DFT results

a search for other structures (r2SCAN, from learned potentials' guesses) predicts that CoRuP2 (cobalt ruthenium phosphide) (Pmn21, no. 31) has an energy above this phase of the most stable alternative polymorph from a structure search of -24 meV atom⁻¹.